First-principles data

DyAlCO [R3̄m] was studied in r2SCAN+rVV10 (remark: 4f moments left out), where its total magnetic moment equals 0.00 μB/formula unit. Within r2SCAN+rVV10, RbHS [P2₁/m] is found to have a magnetic moment per formula unit of 0.00 μB. Within r2SCAN+U+rVV10, RuSiO6 [P-1] is found to have a magnetic moment of 0.50 μB/formula unit. Sc6Fe2In [Immm] was studied in r2SCAN, where its net moment equals 1.32 μB/formula unit. Within r2SCAN, the iron indium carbide Fe₇InC₂ [Fm3̄m] (remark: another spin order may be lower) is found to have a total spin moment of 17.85 μB/formula unit. Within r2SCAN, TaNi₅Zn₂ intermetallic [I4/mmm] is found to have a magnetic moment per formula unit of 0.00 μB. Within PBEsol, the europium magnesium antimonide EuMgSb [I4/mmm] (remark: another spin order may be lower) is found to have a net magnetic moment of 6.99 μB/formula unit. the aluminum bismuth phosphide Al₅BiP₄ [Pmm2] was studied in r2SCAN+rVV10, where its total spin moment equals 0.00 μB per formula unit. Within r2SCAN, Rb₂Sb₄S₇ [P2₁/c] is found to have a total magnetic moment of 0.00 μB per formula unit. Within PBEsol, SrReF6 [R-3] (remark: other calculations of this phase find no net moment) is found to have a magnetic moment of 3.00 μB per formula unit. cubic K₂TeBr₆ was studied in r2SCAN+rVV10, where its magnetic moment per formula unit equals 0.00 μB. the lutetium cobalt boride LuCo₃B₂ [P6/mmm] was studied in r2SCAN, where its total spin moment equals 0.27 μB per formula unit. Within r2SCAN+rVV10, the rubidium silver copper bromide RbAgCuBr₆ [Cm] is found to have a net magnetic moment of 0.00 μB per formula unit. Within r2SCAN, the hafnium zirconium antimonide HfZrSb [Pnma] is found to have a total magnetic moment per formula unit of 0.00 μB. the neodymium zirconium titanium oxide Nd₄Zr₃TiO₁₄ [R3̄m] was studied in r2SCAN (remark: 4f moments left out), where its M_tot equals 0.00 μB per formula unit. FeIrAl₂ intermetallic [P4/mmm] was studied in r2SCAN, where its total magnetic moment per formula unit equals 0.00 μB. Within r2SCAN, Ir2TiAl [I4/mmm] (remark: the magnetic order is undecided) is found to have a net moment of 0.79 μB/formula unit. Within r2SCAN, the barium ruthenium oxide Ba₂RuO₆ [Cm] (remark: the magnetic order is undecided) is found to have a total spin moment of 1.33 μB per formula unit. the titanium vanadium sulfide TiVS₄ [P3̄m1] was studied in rVV10 (remark: another spin order may be lower), where its magnetic moment per formula unit equals 0.94 μB. Ra2HfSi2O8 [P4bm] was studied in r2SCAN, where its magnetic moment equals 0.00 μB per formula unit. ScZr2O5Br [Pmmn] was studied in r2SCAN+D4, where its net magnetic moment equals 0.00 μB per formula unit. Within r2SCAN+rVV10, the thallium lead neptunium chloride Tl₂PbNpCl₈ [P2/m] is found to have a magnetic moment per formula unit of 3.0 μB. Within r2SCAN, PdPtCu₆ intermetallic [Fm3̄m] is found to have a total magnetic moment per formula unit of 0.00 μB. Within r2SCAN, KSr3Cu4 [P-6m2] is found to have a total magnetic moment of 0.00 μB per formula unit. Within r2SCAN, NiCo₂O₂(BO₃) [P2/m] (remark: the magnetic order is undecided) is found to have a total magnetic moment of 1.01 μB per formula unit. Within vdW-DF-C09, the iron nickel manganese oxide FeNiMn₂O₆ [R3] (remark: not the ground state) is found to have a magnetic moment per formula unit of 12.00 μB. manganosite (MnO) was studied in vdW-DF2 (remark: in its own antiferromagnetic order), where its M_tot equals 0.00 μB per formula unit. Within r2SCAN, the hafnium titanium carbide HfTi₅C₄ [C2/m] is found to have a magnetic moment of 0.00 μB per formula unit. Within r2SCAN, the rubidium uranium plutonium oxide Rb₃U₂PuO₉ [P3̄m1] is found to have a net moment per formula unit of 0.00 μB. Li₅PbBi₅ZnCl₂₄ [I4̄] was studied in r2SCAN+rVV10, where its magnetic moment per formula unit equals 0.00 μB. Within r2SCAN, the dysprosium iron nitride Dy₂FeN₃ [Immm] (remark: 4f moments left out) is found to have a total magnetic moment of 0.00 μB per formula unit. Mg₄Pt₂Ag intermetallic [I4/mmm] was studied in r2SCAN, where its net magnetic moment equals 0.00 μB per formula unit.